Computed values

Crystal, Space group, System, Method, Remark, Result
HfMg2Pt3, P-3m1, "(10-10) slab, slab thickness = 11.8 Å", r2SCAN, -, surface formation energy 1.64 J/m²
h-BN, P6_3/mmc, C incorporated on the N sublattice adjacent to H at an interstitial site, PBE0, -, "association energy (C_N^- + H_i^+ -> (C_N-H_i)^0, positive = bound) 3.01 eV"
Be2F5Rb, C2, -, r2SCAN, -, average second-order on-site IFC of Rb atoms 34 N/m; average second-order on-site IFC of Be atoms 310 N/m; average second-order on-site IFC of F atoms 164 N/m
N6Si2Sr5, C2/m, -, r2SCAN, -, shear modulus μ 36.1 GPa; Young's modulus 94.9 GPa; Poisson's ratio ν 0.32; mass per unit volume 4.47 g/cc; bulk modulus −V(∂P/∂V) 84.0 GPa; universal anisotropy index A^U 1.2
Al23Ce4Ni6, C2/m, "(20-1) slab, outermost layer Al, subsurface Al and Al", r2SCAN, -, vacuum work function 4.30 eV
Al4AuGe2Sr, R-3m, "(10-14) slab, outermost layer Al, subsurface Al and Ge", r2SCAN, -, vacuum work function 3.88 eV
Ba3MgSe8Y3, R-3m, -, r²SCAN+rVV10, -, color coordinate L* 47; a* -1; yellowness (b*) -8; chroma (C*ab) 8
C13H11N, P2_1, -, r²SCAN+rVV10, -, mh at 5° to the (100) plane normal 9.3 m_e; effective hole mass parallel to b 11 m_e; effective hole mass along a direction tilted 5° from the c axis 16 m_e
ordered Hg0.75Zn0.25S0.5Te0.5, Pmm2, (001) in-plane biaxial strain of -1.2%, r2SCAN, -, calculated band gap 0.00 eV
"Zr3Al3C5 (0001) on top of BAs (111)A, coincidence cell 2", -, -, r²SCAN+rVV10, this method failed a lab check: work of separation, work of separation W_sep 2.82 J/m²
S3Sb2, P2_1/m, "(21-1) slab, outermost layer S3Sb2, subsurface S3Sb2, from the bulk band edges", HSE06, -, surface ionisation energy 5.36 eV
CdK2Sb2Sr, Pmc2_1, -, r²SCAN+rVV10, -, atomic volume 33.1 Å³/atom
W23Si44Bi8As2, Pmmm, -, r2SCAN, -, calculated band gap 0.00 eV
CY2, P-3m1, "(11-20) slab, slab thickness = 5.3 Å", r2SCAN, -, ⟨dNN⟩ 2.315 Å; film thickness t from the outermost nuclear positions 3.490 Å; minimum interatomic distance 2.272 Å
HfNiO6Y2, P2_1/c, -, r²SCAN+U, -, calculated direct band gap 4.31 eV
AgGe2Na5S7, C2/c, -, r2SCAN, -, "root mean square displacement (RMSD) of Ge along the crystallographic a axis at 298 K 0.113 Å; √⟨u_b²⟩ of Ge at 298 K 0.104 Å; root mean square atomic displacement (Ge, ∥ c, 298 K) 0.109 Å; root mean square displacement (RMSD) of S along the crystallographic a axis at 298 K 0.142 Å; √⟨u_b²⟩ of S at 298 K 0.121 Å; root mean square atomic displacement (S, ∥ c, 298 K) 0.133 Å"